DFT results

Zr4ZnInC2 (P-6m2, #187), Au_Zn center, 1/4 substitution by r2SCAN+SOC → ΔE_sub -0.8 eV
Zr7C3N4 (R-3m, #166) by WC (remark: doubtful: it includes the strain energy of another functional's geometry) → ΔEf -1.7 eV per atom